Calculated properties

chalcopyrite CuAlS2 by GGA-PBEsol -> volume of the unit cell (16 atoms) 289.2 Å³
spinel CdAl2O4 by PBE+U -> volume of the unit cell 608.1 Å³, number of atoms in the cell 56
wurtz-stannite AgCd2GaSe4 [Pmn21] by MACE-MPA-0+D3(BJ) (machine-learned potential) -> unit-cell volume (16 atoms) 429.3 Å³, volume per atom 26.83 Å³
Ag2LuGaSe2Te2 [C2] by MS-PBEl -> cell volume V (Z = 2) 485.3 Å³